DFT results

compound & space group & theory & unit-cell volume (28 atoms) [Å³] & volume per atom [Å³] \\
\hline
Ba3Ti3O8 & C2/m & r2SCAN & 391.2 & 13.97 \\